Computed values

r2SCAN+U predicts that CaY3Mn4O12 (Pm) has a heat of formation of -2.93 eV/atom.
SevenNet-l3i5 (machine-learned potential) predicts that WNa₂F₆ (Immm) has a V/N of 13.0 Å³/atom.
r2SCAN+rVV10 predicts that HgRb₂SiTe₄ (I-42m) has a G of 11.0 GPa, a Young's modulus of 28.0 GPa, a Poisson's ratio of 0.28, a density ρ of 5.46 g/cm3, a B of 20.6 GPa and an A^U of 0.49.
r2SCAN+rVV10 gives La3CTe (P21/m) a n(La 5d) per atom summed over filled states of 2.0, a n(La 4f) per atom summed over filled states of 0.2, an occupied La 4f band centre relative to E_F of -1.68 eV, a n(C 2p) per atom summed over filled states of 3.1, an occupied C 2p band centre relative to E_F of -1.66 eV and a n(Te 5s) per atom summed over filled states of 1.6.
r2SCAN+rVV10 gives Ag(110)/NbBO₄(110) a shortest interatomic distance across the interface of 2.24 Å and an interfacial dipole shift of -1.37 eV.
r2SCAN meta-GGA gives ZnAu₂Sr₂ (Immm) a V_zz at the Sr nucleus of -2.28 ×10²¹ V/m², a strontium electric field gradient (EFG) asymmetry parameter of 0.37, a modulus of the strontium nuclear quadrupole coupling e²Qq/h of 16.8 MHz, a position of the highest-frequency peak in the strontium NQR spectrum of 2.77 MHz, a V_zz at the Zn nucleus of 5.71 ×10²¹ V/m² and a zinc electric field gradient (EFG) asymmetry parameter of 0.10.
r2SCAN meta-GGA predicts that La4In3Ga (Pmm2) has a ρ × λ (worst axis) of 58.8 ×10⁻¹⁶ Ω m² and a degree of transport spin polarisation of 1 %.
r2SCAN+rVV10 predicts that MnCaSrTe₃ (Cmcm) (remark: has imaginary modes) has a softest phonon mode frequency (negative if unstable) of -20 cm-1, a highest lattice vibrational frequency of 227 cm-1 and a highest zone-center longitudinal optical phonon frequency of 227 cm-1.
r2SCAN+SOC gives electrons in the conduction band of TaBiO₄ (Pnna) a 600 K Seebeck coefficient when doped to 1e+18 carriers per cubic centimeter of -682 uV/K, a 600 K Seebeck coefficient when doped to 1e+19 carriers per cubic centimeter of -484 uV/K, a 600 K Seebeck coefficient when doped to 1e+20 carriers per cubic centimeter of -290 uV/K and a 600 K Seebeck coefficient when doped to 1e+21 carriers per cubic centimeter of -118 uV/K.
r2SCAN meta-GGA predicts that Ga₄Pt₇La₃ (C2/m) has a colour parameter L* of 77, a redness (a*) of 0.00, a b* of 1 and a chroma (C*_ab) of 1.
r2SCAN+rVV10 predicts that Ca₂Bi₂P₃O₁₂Cl (P1) has a heat of formation of -2.51 eV/atom.
r2SCAN meta-GGA gives SrMg2Pd2 (I4/mmm) a plasma energy of 5.15 eV, a root-mean-square Fermi velocity of 8.09 ×10⁵ m/s, a ρλ of 15.7 ×10⁻¹⁶ Ω m², an ω_p,min of 4.92 eV, a max. plasma freq. of 5.60 eV and a ρλ product along the best axis of 13.8 ×10⁻¹⁶ Ω m².
r2SCAN+rVV10 predicts that PuKSe₄ (P4/nbm) has a calculated band gap of 0.60 eV.
PBEsol+DMFT at 600 K with a fixed double counting gives FeLiTe₂ (P-3m1) (double counting: fixed, bands: pbesol, kelvin: 600) a proportion of states on the magnetic ions at the poorer edge of the DMFT band gap, defined as 0 if the gap is absent or set by a broad band of 0.00 % and a DMFT lasting moment m averaged over the Fe sites of 2.62 μB.
r2SCAN with HSE06 band edges predicts that interstitial H in Li3DySb2 (P-3m1) (in the growth that favours it most) has a formation energy (E_F = E_g/2) of 1.45 eV.
r2SCAN meta-GGA gives Sc₂Sb (I4/mmm) a n(Sc 3d) per atom summed over filled states of 1.9, an occupied Sc 3d band centre relative to E_F of -1.57 eV, a n(Sb 5s) per atom summed over filled states of 1.5, an occupied Sb 5s band centre relative to E_F of -10.15 eV, a n(Sb 5p) per atom summed over filled states of 4.0 and an occupied Sb 5p band centre relative to E_F of -3.40 eV.
r2SCAN meta-GGA gives KRb₆CsO (P1) a ρ × λ (worst axis) of 42.6 ×10⁻¹⁶ Ω m².
r2SCAN meta-GGA predicts that BiTa₃P₆O₂₄ (R3) has an ε_∞ of 3.15, an ε_0 − ε_∞ of 7.06, a refraction index of 1.78, an optical birefringence of 0.028, a reflectivity below the band gap of 0.078 and an electronic polarisability of 49.5 Å³ per formula unit.
r2SCAN meta-GGA gives Sc₂VO₈As (I-4m2) a heat of formation of -2.80 eV/atom.
r2SCAN+rVV10 shifted to the HSE06 gap predicts that AgTlB₂Cl₈ (R-3) has a long-wavelength index of refraction of 1.86, an ε_∞ of 3.45, a RI at 589 nm of 1.89, a Δn (long-wavelength limit) of 0.003, a birefringence value (Δn) at λ = 589 nm of 0.003 and an Abbe value of 41.
r2SCAN+rVV10 predicts that CoMn₈ (I4/mmm) has a heat of formation of -0.04 eV/atom.
r2SCAN meta-GGA predicts that Sn₃La₄Sr₂O₂ (I4/mmm) has a DOS at the Fermi level of 0.20 per eV per atom.
HSE06+SOC predicts that holes in LaPtSbO6 (P312) (remark: The holes are so heavy that they may hop rather than move in bands, which the calculation assumes) has a peak relaxation-time-normalized power factor at 300 K of 14 ×10¹⁰ W/(m K² s), a peak relaxation-time-normalized power factor at 600 K of 16 ×10¹⁰ W/(m K² s) and a peak relaxation-time-normalized power factor at 900 K of 15 ×10¹⁰ W/(m K² s).
r2SCAN meta-GGA gives MoW₄Ta₂ (10-14) (R-3m) a surface formation energy of 3.60 J m-2.
HSE06+BSE gives PdK₂H₆ (Fm-3m) a RI at 589 nm (incl. excitons) of 2.018.
r2SCAN+rVV10 predicts that As₂₁Si₁₅Te₆₄ glass (remark: a learned potential made the glass; this method failed its lab check; its conductivities tend to be low) has a thermal conductivity (Allen-Feldman, 300 K) of 0.114 W/(m K) and a thermal diffusivity (300 K) of 0.0998 mm²/s.
r2SCAN+rVV10 with HSE06 band edges predicts that P-3m1 MgCl2(0001) on I-42d CuGaS2(110), fit 2 has a valence-band offset (MgCl₂ minus CuGaS₂) of -2.96 eV and a conduction-band offset (MgCl₂ minus CuGaS₂) of 1.86 eV.
r2SCAN+rVV10 with HSE06 band edges gives F replacing Te (F_Te) in Mg₄TeSe₂S (P-4m2) a no-phonon line energy for hole trapping by the defect in charge state 0 of 1.73 eV, a relaxation energy for hole capture in charge state 0 of 1.21 eV, a mean phonon energy ħω for hole capture at q = 0 of 24 meV, a HR factor S, lower limit (h⁺ capture, charge state 0) of 50.0 and a classical hole capture barrier (q = 0) of 0.06 eV.
r2SCAN meta-GGA predicts that Rb3TlTe2O8 (P-3m1) has a nearest-neighbour Te–O distance of 1.81 Å, a nearest-neighbour Rb–O distance of 2.65 Å and a nearest-neighbour Tl–O distance of 2.69 Å.
r2SCAN+rVV10 predicts that InRbFr₂I₆ (Fm-3m) has a ⟨V_Bader⟩(Fr) of 52.3 Å³, a ⟨V_Bader⟩(Rb) of 26.3 Å³, a ⟨V_Bader⟩(In) of 17.0 Å³ and a ⟨V_Bader⟩(I) of 56.4 Å³.
r2SCAN meta-GGA gives OsGaO₄ (I4₁md) a colour parameter L* of 63, a redness (a*) of 16, a b* of 24 and a chroma (C*_ab) of 29.
r2SCAN meta-GGA predicts that CuCo5Se8 (F-43m) has a V_zz at the Cu nucleus of 0.00 ×10²¹ V/m².